First-principles data

formula	symmetry	method	450 nm reflectance [%]	550 nm reflectance [%]	633 nm reflectance [%]	650 nm reflectance [%]
AuGaMg	F-43m, No. 216	r2SCAN	64	84	86	87